Simulation summary

1. HfThBr₈ (space group No. 119): HSE06 calculated E_g (direct) 3.629 eV
2. La2Te5O13 (space group P-1): r²SCAN+rVV10 average net Bader charge per La atom 2.26 e, average net Bader charge per Te atom 2.39 e, average net Bader charge per O atom -1.26 e
3. Y₅AgAu₄ (space group No. 123): r2SCAN CIELAB lightness 67, color coordinate a* 10, b* value 8, chroma C* 13
4. Mg₇Ga₂Al₂ (space group No. 2): r2SCAN magnitude of C_Q(Al) 5.00 MHz, maximum aluminum nuclear quadrupole resonance (NQR) frequency 1.44 MHz
5. CdIr₂Sn₂ (space group No. 164), +3% biaxial strain in the (0001) plane: CHGNet 0.3.0 (machine-learned potential) lowest zone-center optical phonon frequency (negative if imaginary) -31.61 cm^-1
6. Rb₃PdH₅ (space group No. 127), V_Pd: r²SCAN with HSE06 band edges 0–0 transition energy for electron capture starting from charge state +2 1.92 eV, relaxation energy for electron capture in charge state +2 1.00 eV, luminescence peak if a centre of charge +2 captures an electron radiatively 0.92 eV, emission FWHM at 300 K for electron capture in charge state +2 0.66 eV
7. Mg6In5Ga (space group C2/m): r2SCAN V/N 23 Å³/atom
8. Pr₅NiPb₃ (space group No. 193): r2SCAN Ni-site V_zz -0.67 ×10²¹ V/m², EFG asymmetry parameter η at the Ni site 0.00, magnitude of C_Q(Ni) 2.62 MHz, maximum nickel nuclear quadrupole resonance (NQR) frequency 1.31 MHz, Pb-site V_zz 29.8 ×10²¹ V/m², EFG asymmetry parameter η at the Pb site 0.35
9. Ca4PtAgAu2 (space group R-3m): r2SCAN V/N 23 Å³/atom
10. AsOF (space group No. 14): HSE06+D3 calculated largest eigenvalue gap in the neighborhood of the Fermi level 5.417 eV, calculated E_gap (HOMO-LUMO) 5.417 eV
11. MgFe₃Cr₈O₁₆ (space group No. 115), at 600 K: r²SCAN+U median mean free path of heat carriers 67 nm, median group velocity v_g of the heat carriers 3.9 km s⁻¹, median relaxation time of heat-carrying phonons 16 ps
12. Sr₃H₅At (space group No. 63): HSE06 calculated direct gap E_g^dir 3.66 eV, calculated band gap with SOC 3.19 eV, calculated lowest direct energy gap with spin–orbit effects 3.64 eV
13. Mg2Ti4CN (space group P-3m1), -3% uniaxial strain along [0001], other dimensions held: SCAN density of states N(E) averaged over approximately E_F ± 0.2 eV 0.600 states/eV per atom
14. o-HfO₂ (space group No. 29), Ti_Hf–Al_Hf complex: HSE06 binding energy for (Al_Hf-Ti_Hf)⁰ formed from Al_Hf⁰ + Ti_Hf⁰ (positive = bound) 0.22 eV, binding energy for (Al_Hf-Ti_Hf)⁻ formed from Al_Hf⁻ + Ti_Hf⁰ (positive = bound) 0.21 eV, binding energy for (Al_Hf-Ti_Hf)²⁻ formed from Al_Hf⁻ + Ti_Hf⁻ (positive = bound) -0.09 eV, binding energy for (Al_Hf-Ti_Hf)³⁻ formed from Al_Hf⁻ + Ti_Hf²⁻ (positive = bound) -0.18 eV
15. Sr₃Mn₂O₅Cl₂ (space group No. 139): r²SCAN+U optical reflectivity R at 450 nm 11 %, optical reflectivity R at 550 nm 9 %, optical reflectivity R at 633 nm 21 %, optical reflectivity R at 650 nm 22 %
16. CBrN (space group Pmmn), at 8 GPa: PET-OMat-S+D3(BJ) (machine-learned potential) V/N 16 Å³/atom